Calculated properties

1. stannite Cu2CdSnTe4(001) surface, a half-occupied layer of Cu termination above 2 Te, from the bulk band edges: r²SCAN+rVV10 surface EA 4.48 eV